DFT results

HfSiO4 (Cmmm) / r2SCAN meta-GGA / conventional cell volume (12 atoms): 121.7 Å³
AlC₂Zr (P4/mmm) / r2SCAN+rVV10 / conventional cell volume (Z = 1): 46.61 Å³
ISiY₂ (R3̄m) / r2SCAN meta-GGA / conventional cell volume (hexagonal axes, 12 atoms): 343.8 Å³
ITeTi (P3̄m1) / rev-vdW-DF2 / conventional cell volume (Z = 2): 173.2 Å³
Al₂CTi₂ (P3̄m1) / r2SCAN+rVV10 / conventional cell volume: 70.75 Å³ / number of formula units Z: 1 / volume per atom: 14.15 Å³
Rb2CaF4 (I4/mmm) / PBE0 / conventional cell volume: 280.0 Å³ / number of atoms in the cell: 14
Al₃Ta₄ (P6/mmm) / r2SCAN meta-GGA / conventional cell volume: 115.9 Å³ / number of formula units Z: 1 / volume per atom: 16.55 Å³
BaGa₂Ir (P6₃/mmc) / r2SCAN+D3(BJ)-ATM+SOC / conventional cell volume: 187.2 Å³ / number of formula units Z: 2
Al₄BaPbS₈ (P422) / r2SCAN meta-GGA / conventional cell volume: 342.4 Å³ / number of formula units Z: 1
Mg₂S₃SeSi (P1) / DFT (PBEsol) / conventional cell volume (Z = 1): 157.8 Å³
B₄MoU (Cmmm) / r2SCAN meta-GGA / conventional cell volume (24 atoms): 253.4 Å³
Ga₄NP₃ (P6₃mc) / r2SCAN meta-GGA / conventional cell volume (Z = 2): 283.2 Å³